a learned potential, harmonic, at constant volume, without any electrons' part, on a structure that the potential relaxed and DFT didn't gives Ta3Cu2 (#139) a harmonic phonon heat capacity at 298 K calculated with a machine-learned potential of 119.5 J/(mol K).
a learned potential, harmonic, at constant volume, without any electrons' part, on a structure that the potential relaxed and DFT didn't predicts that Pr2C2Te (#15) has a harmonic phonon heat capacity at 298 K calculated with a machine-learned potential of 105.5 J/(mol K).
a learned potential, harmonic, at constant volume, without any electrons' part, on a structure that the potential relaxed and DFT didn't gives Cu2MoO5 (#12) a harmonic phonon heat capacity at 298 K calculated with a machine-learned potential of 151.2 J/(mol K).